Computed values

PBEsol+DMFT predicts that Co2AgNi5 [P2] (+1.5% biaxial strain in the (001) plane) has a Sommerfeld coefficient of 230.72 mJ/(mol K²).
PBEsol+DMFT predicts that HfVSb [I4/mmm] (+1% biaxial strain in the (110) plane, other dimensions held) (remark: doubtful: differences from other cells or methods may come from unequal k-meshes, smearings or other settings) has a Sommerfeld coefficient of 4.230 mJ/(mol K²).
PBEsol+DMFT gives Co3CuAl2 [P4mm] a Sommerfeld coefficient of 41.268 mJ/(mol K²).
PBEsol+DMFT predicts that Ti2Ru4Ni2Al3Si [I4mm] has a Sommerfeld coefficient of 10.20 mJ/(mol K²).
PBEsol+DMFT predicts that a (110) slab of cubic CoV [Pm3̄m] (thickness t = 10.1 Å) has a Sommerfeld coefficient of 26.42 mJ/(mol K²).
PBEsol+DMFT predicts that tetragonal Y₂NiGa [P4/mmm] has a Sommerfeld coefficient of 6.624 mJ/(mol K²).
PBEsol+DMFT gives tetragonal Cr₂In [I4/mmm] a Sommerfeld coefficient of 9.906 mJ/(mol K²).
PBEsol+DMFT predicts that monoclinic Co₃Ag₃Cu [Cm] has a Sommerfeld coefficient of 159.95 mJ/(mol K²).